First-principles data

Calculations on Sn₃Ir₂Te₃ (R3̄, #148) with r2SCAN yield a density of 8.92 g/cm³, an energy above competing phases of 38 meV/atom and a cohesive energy of 4.27 eV/atom. With r2SCAN, we obtain for TiMo2Sn (I4/mmm) a density of 8.78 g/cm³, an energy above competing phases of 322 meV/atom, a cohesive energy of 4.67 eV/atom and a states at Fermi level of 1.16 per eV per atom. With r²SCAN+rVV10, we obtain for PrPdIn₅ (P4/mmm, #123) a density of 8.16 g/cm³, an energy above competing phases of 0 meV/atom and a states at Fermi level of 0.38 per eV per atom. With r²SCAN+U, we obtain for Ba₂CrOsO₆ (P6₃/mmc, #194) a density of 7.73 g/cm³ and an energy above competing phases of 37 meV/atom. Calculations on MnPO₄ (C2/c, #15) with r²SCAN+rVV10 yield a density of 3.85 g/cm³, an energy above competing phases of -49 meV/atom and a cohesive energy of 5.41 eV/atom. In the lab, MnPO4 (purpurite, Pnma) shows a density of 3.4 g/cm³. Calculations on CaZnP₂O₇ (P2₁, #4) with r²SCAN+rVV10 yield a density of 3.20 g/cm³, an energy above competing phases of 60 meV/atom and a cohesive energy of 5.40 eV/atom. Calculations on NiSi₄ (R3̄m, #166) (nonmagnetic calculation) with r2SCAN yield a density of 3.41 g/cm³, a cohesive energy of 4.83 eV/atom and a states at Fermi level of 0.196 per eV per atom. Calculations on Li6NS (P-3m1) with r2SCAN yield a density of 1.19 g/cm³, an energy above competing phases of 154 meV/atom, a cohesive energy of 2.79 eV/atom and a states at Fermi level of 0.27 per eV per atom. Calculations on cubic SrCuO₃ with r2SCAN yield a density of 5.88 g/cm³, an energy above competing phases of 128 meV/atom, a cohesive energy of 4.37 eV/atom and a states at Fermi level of 0.51 per eV per atom. Calculations on MnO(OH) (Cmc21) with r²SCAN+U+rVV10 yield a density of 4.00 g/cm³ and an energy above competing phases of 40 meV/atom. Experimentally, MnO(OH) (manganite, P21/c) has a density of 4.3 g/cm³ (specific gravity). With PBE, we obtain for CuZn2O3 (Imm2) a density of 5.480 g/cm³, a mean distance to the nearest neighbour of 1.980 Å, a lattice constant a of 3.261 Å, a lattice constant b of 9.840 Å, a lattice constant c of 4.576 Å and a mean distance from the Cu site to its 4 nearest neighbours of 1.995 Å. With PBE, we obtain for Ba₂NiTiS₄ (Fddd, #70) a density of 4.30 g/cm³, an energy above competing phases of 55 meV/atom and a cohesive energy of 4.82 eV/atom.